When monoclinic Sc2O3 is calculated with r2SCAN meta-GGA, the volume of the conventional unit cell (Z = 6) is 332.1 Å³ and the volume per atom is 11.07 Å³.
We ran r2SCAN meta-GGA on CsPdCl3 [#12] and found that its volume of the conventional unit cell is 661.8 Å³, its number of formula units Z is 4 and its volume per atom is 33.09 Å³.
We ran r2SCAN meta-GGA on Ba2HfTaO6 [#164] and found that its volume of the conventional unit cell (30 atoms) is 423.9 Å³ and its volume per atom is 14.13 Å³.
When Ag2PbSiS2Se2 [#5] is calculated with r2SCAN meta-GGA, the conventional cell volume is 383.4 Å³, the number of atoms in the cell is 16 and the volume per atom is 23.96 Å³.